{"compound": "K2NpI2Cl4", "space_group": "I4/mmm", "method": "r2SCAN+U", "hull distance [meV/atom]": 83, "volumetric mass density [g/cm³]": 3.63}
{"compound": "Cs2LaCuCl6", "space_group": "No. 225", "method": "r2SCAN+rVV10", "hull distance [meV/atom]": 52, "cohesive energy [eV/atom]": 3.97, "volumetric mass density [g/cm³]": 3.85}
{"compound": "SnAs2O4", "space_group": "P21/c", "method": "r²SCAN", "hull distance [meV/atom]": 93, "cohesive energy [eV/atom]": 4.22, "volumetric mass density [g/cm³]": 4.66, "ΔE_f with SOC [eV/atom]": -1.305}
{"compound": "TlYSiS4", "space_group": "P212121", "method": "r2SCAN+rVV10", "hull distance [meV/atom]": 0.0, "cohesive energy [eV/atom]": 4.77, "volumetric mass density [g/cm³]": 4.39, "ΔE_f with SOC [eV/atom]": -1.341}
{"compound": "RbLiNpTe3", "space_group": "No. 63", "method": "r2SCAN+rVV10", "hull distance [meV/atom]": 36, "cohesive energy [eV/atom]": 3.70, "volumetric mass density [g/cm³]": 5.82, "ΔE_f with SOC [eV/atom]": -1.215}
{"compound": "Ca2Co(BO3)2", "space_group": "No. 12", "method": "r2SCAN+U", "hull distance [meV/atom]": 20, "volumetric mass density [g/cm³]": 3.71}
{"compound": "C10H13BiCl2O2", "space_group": "No. 2", "method": "r2SCAN+rVV10", "hull distance [meV/atom]": 192, "cohesive energy [eV/atom]": 4.49, "volumetric mass density [g/cm³]": 2.45, "ΔE_f with SOC [eV/atom]": -0.253}
{"compound": "RbNaPtS2", "space_group": "Cmc21", "method": "r²SCAN", "hull distance [meV/atom]": 32, "cohesive energy [eV/atom]": 3.72, "volumetric mass density [g/cm³]": 5.10, "ΔE_f with SOC [eV/atom]": -1.022}
{"compound": "KCaMnCl6", "space_group": "No. 15", "method": "r2SCAN+U+rVV10", "hull distance [meV/atom]": 53, "volumetric mass density [g/cm³]": 2.27}
{"compound": "In2GaVO6", "space_group": "R3", "method": "r2SCAN+U", "hull distance [meV/atom]": 51, "volumetric mass density [g/cm³]": 6.64}
{"compound": "LiScS2", "space_group": "No. 166", "method": "r²SCAN", "hull distance [meV/atom]": 0.0, "cohesive energy [eV/atom]": 4.90, "volumetric mass density [g/cm³]": 2.69}
{"compound": "RbK3Au2Bi2", "space_group": "No. 6", "method": "r2SCAN+rVV10", "hull distance [meV/atom]": 3, "cohesive energy [eV/atom]": 2.53, "volumetric mass density [g/cm³]": 5.98, "ΔE_f with SOC [eV/atom]": -0.464}